Computed values

[r²SCAN] Cs3PtH5 in P4/mbm: bulk modulus = 14 GPa
[PET-MAD-S 1.6 (machine-learned potential)] BeLiAgGeS4 in I-4: bulk modulus = 59 GPa
[r²SCAN+rVV10] K6BeO4 in P63mc: bulk modulus = 44 GPa
[r²SCAN+rVV10] BaCuTe2 in P4/nmm: bulk modulus = 41 GPa